Crystal & Symmetry & Theory & Cell volume V [Å³] & Number of atoms in the cell & Volume per atom [Å³] \\
\hline
orthorhombic V$_6$WPd intermetallic & Cmmm, No. 65 & r²SCAN & 219.0 & 16 & 13.69 \\